DFT results

LaIrPt (P-6m2) was studied in r²SCAN, where its DOS(E$_{F}$) equals 0.25 per eV per atom.